First-principles data

| crystal | symmetry | case | theory | result |
|---|---|---|---|---|
| Fe3As2O16 | P1, no. 1 | - | HSE06 | calculated energy band gap 3.27 eV |
| TlPbGeO3F | P-6m2 | at 15 GPa | SCAN0 | calculated smallest direct gap 4.473 eV |
| CeRb2Br2Cl4 | I4/mmm, no. 139 | - | r²SCAN+rVV10 shifted to the HSE06 gap | RI at 589 nm (polarization ⊥ c) 1.86; refractive index nc at 589 nm 1.94 |
| PdTe2 (0001)/Y2O3 (110) interface | - | - | r²SCAN+rVV10 | d_min (film–substrate) 2.02 Å; potential step due to the interface dipole 1.20 eV |